Compound	Space group	Method	Result
Ti2CN	P4/mmm	DFT (r2SCAN)	constant-pressure heat capacity at room temperature 72.8 J/(mol K); heat capacity per unit mass at room temperature 0.598 J/g·K; electronic contribution to the heat capacity 0.8 J/(mol K)
stannite Cu2BeSnS4	-	DFT (r2SCAN)	S_vib(50 K) 24.0 J/(mol K); S_vib(100 K) 72.0 J/(mol K); S_vib(200 K) 157.6 J/(mol K); S_vib(298 K) 223.2 J/(mol K); S_vib(600 K) 352.8 J/(mol K); S_vib(1000 K) 452.8 J/(mol K)
Nb2RhAu	P4/mmm, tetragonal	DFT (r2SCAN)	E_above_hull 14 meV/atom; energy of cohesion 5.74 eV per atom; density of states at the Fermi level 0.81 per eV per atom; bare electronic specific heat coefficient γ 7.64 mJ/(mol K²); ρ 12.24 g/cm^3; formation energy E_f calculated with spin–orbit coupling (SOC) -0.328 eV per atom
HfTa5Mo4	P4/mmm, tetragonal	DFT (r2SCAN)	E_above_hull 41 meV/atom; energy of cohesion 6.99 eV per atom; density of states at the Fermi level 0.91 per eV per atom; bare electronic specific heat coefficient γ 21.3 mJ/(mol K²); ρ 14.07 g/cm^3; formation energy E_f calculated with spin–orbit coupling (SOC) -0.131 eV per atom
ScRuZn	Imma	DFT (r2SCAN)	E_above_hull 51 meV/atom; energy of cohesion 4.36 eV per atom; density of states at the Fermi level 0.73 per eV per atom; bare electronic specific heat coefficient γ 5.16 mJ/(mol K²); ρ 7.26 g/cm^3
ScAgGa	P-6m2, hexagonal	DFT (r2SCAN)	E_above_hull 7 meV/atom; energy of cohesion 3.71 eV per atom; density of states at the Fermi level 0.58 per eV per atom; bare electronic specific heat coefficient γ 4.11 mJ/(mol K²); ρ 6.71 g/cm^3
TiW4	I4/m	PBEsol+DMFT	electronic specific heat coefficient C_el/T 6.945 mJ/(mol K²)
La12GeSi5	Immm, orthorhombic	DFT (r2SCAN)	E_above_hull 48 meV/atom; energy of cohesion 4.71 eV per atom; density of states at the Fermi level 0.73 per eV per atom; bare electronic specific heat coefficient γ 31.0 mJ/(mol K²); ρ 5.82 g/cm^3